compound, space group, system, functional, remark, result
AgGaSeS, Pc, -, DFT (r2SCAN), -, directionally averaged hole effective mass (harmonic mean) 0.409 m_0; formation energy referenced to the Pna21 phases of AgGaS2 and AgGaSe2 3.811 meV/atom
VPtGa, F-43m, -, TASK, -, directionally averaged hole effective mass (harmonic mean) 0.405 m_0
Cd5ZnS2Te4, Cm, -, DFT (PBEsol), -, directionally averaged hole effective mass (harmonic mean) 0.160 m_0
K2GaF5, P4/mmm, -, DFT (PBEsol), doubtful, directionally averaged hole effective mass (harmonic mean) 3.859 m_0
Ba2AgSbO6, I4/m, -, HISS, doubtful, directionally averaged hole effective mass (harmonic mean) 1.717 m_0
BeMgSe2, P-4m2, -, WC, -, directionally averaged hole effective mass (harmonic mean) 0.446 m_0
SiTe, Cm, -, rVV10, doubtful: the gap is so narrow that the bands may be inverted, directionally averaged hole effective mass (harmonic mean) 0.363 m_0
Ca2CdSeO6, Fm-3m, -, SCAN, -, directionally averaged hole effective mass (harmonic mean) 1.235 m_0
CaTiPb2O6, P4mm, on the lattice of BaTiPb2O6, DFT (r2SCAN), -, directionally averaged hole effective mass (harmonic mean) 0.857 m_0
C4H9PO4S, Pc, +2% uniaxial strain along [001], r²SCAN+D3(BJ), -, "directionally averaged hole effective mass (harmonic mean) 1.836 m_0; strain-induced change in total energy 0.165 meV/atom; σ (uniaxial, tension positive) 0.272 GPa"
AgIn2PSe2, I-4m2, -, TASK, -, directionally averaged hole effective mass (harmonic mean) 0.287 m_0
Li2CdGeSe3Te, Cm, -, TASK, doubtful, directionally averaged hole effective mass (harmonic mean) 0.999 m_0
KTlCl2, R3m, -, mBEEF, doubtful, directionally averaged hole effective mass (harmonic mean) 1.817 m_0
BaRaSe2, Pmmm, 3 + 3 superlattice, DFT (PBEsol), -, directionally averaged hole effective mass (harmonic mean) 0.452 m_0; Hill shear modulus 21.42 GPa; E_VRH 54.28 GPa; Poisson's ratio ν_H in the Hill approximation 0.267; v_L (polycrystal) 3.383 km/s; aggregate shear-wave velocity V_S 1.907 km/s
K2Ca2IBr5, P1, -, DFT (r2SCAN), doubtful, directionally averaged hole effective mass (harmonic mean) 3.471 m_0
Cd2Mg2SeTe3, R3m, -, DFT (r2SCAN), -, directionally averaged hole effective mass (harmonic mean) 0.341 m_0
ZnHfO3, R3c, -, SCAN+rVV10, -, directionally averaged hole effective mass (harmonic mean) 2.868 m_0
SrCa3S4, Cmmm, -, DFT (PBEsol), -, directionally averaged hole effective mass (harmonic mean) 0.477 m_0
CdHgZn2Te4, Pm, -2.4% biaxial strain in the (001) plane, DFT (PBEsol), -, directionally averaged hole effective mass (harmonic mean) 0.121 m_0; strain-induced change in total energy 8.943 meV/atom; mean in-plane normal stress in the tension-positive convention -1.868 GPa
C2Cl4N3P, Cmcm, -, SCAN+rVV10, -, directionally averaged hole effective mass (harmonic mean) 2.096 m_0
NaNbO3, Pm-3m, at 4 GPa, v2-sregTM, doubtful, directionally averaged hole effective mass (harmonic mean) 1.573 m_0
PbMgS2, Pmmn, -, TASK, -, directionally averaged hole effective mass (harmonic mean) 0.568 m_0
MgPb4Se5, Immm, -, DFT (PBEsol), doubtful, directionally averaged hole effective mass (harmonic mean) 0.264 m_0
CsAlTe2, C2/c, -, DFT (PBEsol), -, directionally averaged hole effective mass (harmonic mean) 0.774 m_0; Hill shear modulus 5.93 GPa; E_VRH 15.21 GPa; maximum zone-centre vibrational frequency of the computational cell 353.3 cm^-1; Poisson's ratio ν_H in the Hill approximation 0.283; v_L (polycrystal) 2.120 km/s
Al5GaP5As, Pmm2, +6.75% shear strain between [001] and [010], DFT (r2SCAN), -, directionally averaged hole effective mass (harmonic mean) 0.339 m_0; strain-induced change in total energy 19.52 meV/atom; tangential stress 4.438 GPa
Mg2BeHgZn2Te4S2, P1, -, DFT (r2SCAN), -, directionally averaged hole effective mass (harmonic mean) 0.350 m_0; maximum zone-centre vibrational frequency of the computational cell 500.7 cm^-1; formation energy referenced to the C2 phases of Mg2BeHgZn2Te6 and Mg2BeHgZn2S6 13.67 meV/atom
Pd2GeO6, C2/m, -, rev-vdW-DF2, -, directionally averaged hole effective mass (harmonic mean) 2.376 m_0
6H hexagonal perovskite Ba3SrTa2O9, -, +2.4% biaxial strain in the (0001) plane, DFT (PBEsol), -, directionally averaged hole effective mass (harmonic mean) 4.111 m_0; strain-induced change in total energy 8.969 meV/atom; mean in-plane normal stress in the tension-positive convention 3.712 GPa
HRhSe2, Pmn2_1, -, HSE06+D3(BJ), doubtful, directionally averaged hole effective mass (harmonic mean) 0.673 m_0
Ba2Sr4N3H3, C2/m, +0.5% biaxial strain in the (010) plane, vdW-DF2, doubtful, directionally averaged hole effective mass (harmonic mean) 3.295 m_0
MgZnTiSnO6, R3, -, AM05, -, directionally averaged hole effective mass (harmonic mean) 1.492 m_0
CaAu2GeS2Se2, C2, +1.2% biaxial strain in the (100) plane, rev-vdW-DF2, -, directionally averaged hole effective mass (harmonic mean) 0.623 m_0; strain-induced change in total energy 0.828 meV/atom; mean in-plane normal stress in the tension-positive convention 0.485 GPa